Simulation summary

a model fitted to full electron-phonon transport (PBEsol, on bands fitted to HSE06's, with spin-orbit coupling) gives chalcopyrite CuBSe2 (I-42d) (carriers: holes) a p-type PF_max (averaged over directions, model fitted to full electron-phonon matrix elements) of 30 μW/(cm K²).

a model fitted to full electron-phonon transport (PBEsol, on bands fitted to HSE06's, with spin-orbit coupling) gives monoclinic Al₅As₃Se₃ (Cm, #8) (carriers: both) (remark: not converged) a p-type PF_max (averaged over directions, model fitted to full electron-phonon matrix elements) of 3.6 μW/(cm K²).

a model fitted to full electron-phonon transport (PBEsol, on bands fitted to HSE06's, with spin-orbit coupling) predicts that tetragonal SnCd₂Se₄ (I-4, #82) has a p-type PF_max (averaged over directions, model fitted to full electron-phonon matrix elements) of 6.8 μW/(cm K²).